Calculated properties

compound  space group  theory  result
K₃Cu₃Ta₂Se₈  C2/c  r²SCAN+rVV10  principal EFG component Vzz at the Ta site 7.83 ×10²¹ V/m²; electric field gradient asymmetry η at the tantalum nucleus 1; magnitude of the Ta quadrupole coupling constant 601 MHz; maximum tantalum nuclear quadrupole resonance (NQR) frequency 115 MHz
CaYMgZn  P4mm  r2SCAN  principal EFG component Vzz at the Ca site -0.50 ×10²¹ V/m²; electric field gradient asymmetry η at the calcium nucleus 0.00; magnitude of the Ca quadrupole coupling constant 0.496 MHz; maximum calcium nuclear quadrupole resonance (NQR) frequency 0.106 MHz